First-principles data

SrCu2O3 (space group Cmmm), at 600 K by DFT (r2SCAN) -> median mean free path of heat carriers 7.9 nm, median group speed of heat-conducting phonon modes 3.2 km s⁻¹, median phonon lifetime (heat-carrying modes) 2.7 ps
OsLiRbCl₆ (space group P312) by r²SCAN+rVV10 -> highest Li NQR frequency 0.009 MHz, zz component of the Cl electric-field-gradient tensor in its principal axis system 17.7 ×10²¹ V/m², Cl quadrupolar asymmetry parameter ηQ 0.22, Cl quadrupolar coupling constant CQ (absolute value) 34.9 MHz, highest Cl NQR frequency 17.6 MHz
CoRuCuAl2 (space group P4mm) by DFT (LDA) -> average DOS within approximately ±0.2 eV of the Fermi level 0.712 states/eV per atom
P2TeS6 (space group R3) by r²SCAN and r²SCAN+rVV10 (remark: signs depend on the cell's orientation) -> r33 (electronic contribution) -3.23 pm/V, r22 (electronic contribution) 2.00 pm/V, r41 (electronic contribution) 0.00 pm/V, r51 (electronic contribution) -0.06 pm/V, r11 (electronic contribution) -0.12 pm/V, r13 (electronic contribution) -0.04 pm/V
silver gallium ditelluride (space group P3m1), lattice parameters set to InGaTe₂ values by rVV10 (remark: without LO-TO splitting) -> highest optical phonon frequency at Γ 201 cm-1
C₁₁H₂₂N₂S₄ (space group P2₁) by hybrid DFT (HSE06) -> computed minimum direct band gap 4.08 eV, computed SOC-corrected band gap 4.08 eV
(101̄0) Co₃W₂Si Laves phase surface by DFT (r2SCAN) -> work function φ 4.9 eV
(0 0 1) ThSc₂CsTe₂ surface (space group P4/mmm), a different cut by DFT (r2SCAN) -> surface energy γ 0.5 J m-2
Sn₄In₅Sr₂ (space group C2/m) by DFT (r2SCAN) -> optical reflectivity R at 450 nm 67 %, optical reflectivity R at 550 nm 66 %, optical reflectivity R at 633 nm 66 %, optical reflectivity R at 650 nm 66 %
phenyl cyanide (space group C2/c) by r²SCAN+rVV10 -> distance to the convex hull 366 meV per atom, cohesive energy of the solid 5.21 eV/atom, volumetric mass density 1.33 g/cc
aluminum(III) oxide (space group R3m), (0001) in-plane biaxial strain of +1.5% by DFT (PBEsol) -> min. optical phonon freq. at Γ (imag. as negative) 219.9 cm-1, average lattice thermal conductivity at 300 K 16.06 W/m·K, in-plane (⊥ c) lattice thermal conductivity at 300 K 15.71 W/m·K, phonon thermal conductivity along the c-axis at 300 K 16.77 W/m·K, direction-averaged lattice contribution to the thermal conductivity at 300 K with every element isotopically pure 16.07 W/m·K; vs experimental value: unstrained Al2O3 (corundum, R-3c): thermal conductivity 0.3 W/(cm K) (in the basal plane, 298 K); unstrained Al2O3 (sapphire (α), R-3c): thermal conductivity 30 W/(m K) (300 K); unstrained Al2O3 (sapphire, R-3c): thermal conductivity 40 W/(m K) (single crystal, along c, 298 K)
CaNi₂P₂O₈ (space group C2/c) by r²SCAN+U -> bulk modulus B 82 GPa
IrBaAs₂ (space group Cmcm) by DFT (r2SCAN) -> ε″ (interband, 3 eV) 8.6, ε″ (interband, 5 eV) 8.0
Tb on BP(001) by DFT (r2SCAN) -> areal energy density of the interface -2.32 J m-2
InCr₂ (space group I4/mmm) by DFT (r2SCAN) -> volume per atom 14 Å³ per atom
FeN2 (space group Pnnm), Zn substituting for Fe, 1 in 8 by DFT (r2SCAN) -> cell parameter a 3.811 Å, b-axis lattice constant 4.631 Å, c 2.639 Å, mean dopant-site bond length (CN = 6) 2.076 Å, change in cell volume per atom 3.251 %
Bi₂Ge₂S₅ (space group R3̄m) by r²SCAN+rVV10 -> computed band-gap energy 0.5 eV
Ag₄LiNa₃Cl₈ (space group R3̄m) by hybrid DFT (HSE06) -> computed SOC-corrected band gap 4.01 eV
Ba8Ag2Au3 (space group Cmmm) by DFT (r2SCAN) -> product of resistivity and electron mean free path along the least favourable axis 32.6 ×10⁻¹⁶ Ω m²
CsVP2S7 (space group C2) by r²SCAN and HSE06 -> strongest IR peak position 592 cm-1, maximum IR mode intensity 950 km/mol, total IR intensity 4444 km/mol, highest infrared-active longitudinal optical mode frequency 625 cm-1
CuNi₃Ca₂Sb₄ (space group P4̄m2) by DFT (r2SCAN) -> ε″ (interband, 0.5 eV) 61, ε″ (interband, 0.75 eV) 38, ε″ (interband, 1 eV) 25, ε″ (interband, 1.25 eV) 15, ε″ (interband, 1.5 eV) 10, ε″ (interband, 2 eV) 7.0
LiH₆I (space group Immm) by r²SCAN+rVV10 -> effective electron mass in the b direction 0.53 mₑ, me*[001] 1.4 mₑ, me*[100] 1.9 mₑ
Pd₂NiS₂ (space group Ibam) by DFT (r2SCAN) -> product of resistivity and electron mean free path along the least favourable axis 16.6 ×10⁻¹⁶ Ω m²
CdRb₂CsH₅ (space group I4/mcm) by DFT (r2SCAN) -> hole eff. mass (ab plane) 1.6 mₑ, hole effective mass along the c axis 0.69 mₑ
Co₂YSiC (space group Cmcm) by DFT (r2SCAN) -> average Bader charge of Y 1.81 e, average Bader charge of Co -0.22 e, average Bader charge of Si -0.11 e, average Bader charge of C -1.26 e
Ag₃Ba (space group Pmmn) by DFT (r2SCAN) -> ε″ (interband, 0.5 eV) 65, ε″ (interband, 0.75 eV) 34, ε″ (interband, 1 eV) 21, ε″ (interband, 1.25 eV) 19, ε″ (interband, 1.5 eV) 17, ε″ (interband, 2 eV) 9.4
BiAg₇Se₆ (space group R3) by DFT (r2SCAN) -> DOS(EF) (with SOC) 0.62 per eV per atom
Mn₂ZnMgO₆ (space group R3) by r²SCAN+U -> B/G 2.16, speed of sound (longitudinal) 7.70 km s⁻¹, sound velocity vT (shear mode) 4.12 km s⁻¹, Debye velocity 4.60 km s⁻¹, Debye temperature 641 K, amorphous limit of the lattice thermal conductivity 1.9 W/m·K
Ca₄CN₄ (space group Pnma), vacant N site, 4c (0.5, 0.25, 0.62) by hybrid DFT (HSE06) (remark: further charges may be stable) -> E(2+/+) - E_VBM 1.06 eV, E_CBM - E(2+/+) 1.73 eV
Pt3Al (space group Pm-3m), +2% biaxial strain in the (111) plane by DFT (r2SCAN) -> cell parameter a 3.922 Å, volumetric mass density 16.86 g/cc, mean distance to the closest neighbouring atom 2.740 Å, min. Pt–1NN distance 2.740 Å, d_max from Pt to its first coordination shell 2.806 Å, (111) out-of-plane strain -1.637 %; vs experimental value: unstrained Pt3Al (Cu3Au type, Pm-3m): a = 3.876 Å; unstrained Pt3Al (phase not stated): density 17.453 g/cm³ (X-ray)
alpha′-europium(II) orthosilicate by DFT (r2SCAN) -> average Bader volume per Eu atom 17.8 Å³, average Bader volume per Si atom 2.7 Å³, average Bader volume per O atom 14.4 Å³
InRh₃Y₂ (space group P3̄m1) by DFT (r2SCAN) -> ε″ (interband, 3 eV) 12, ε″ (interband, 5 eV) 9.7